Simulation summary

We ran r²SCAN on CuNi2Ge4 [R-3m] and found that its spectral extent of optical hyperbolicity is 0.00 eV and its average interband ε₂ between 800 and 2500 nm is 37. When Pt5Ga3 [Pbam] is calculated with r²SCAN, the spectral extent of optical hyperbolicity is 0.00 eV and the average interband ε₂ between 800 and 2500 nm is 33. We ran r²SCAN on Ir3Ni2Ca [P6/mmm] and found that its spectral extent of optical hyperbolicity is 0.00 eV and its average interband ε₂ between 800 and 2500 nm is 58. When Zn2Pd2Zr2Mg [C2/m] is calculated with r²SCAN, the spectral extent of optical hyperbolicity is 0.00 eV and the average interband ε₂ between 800 and 2500 nm is 39.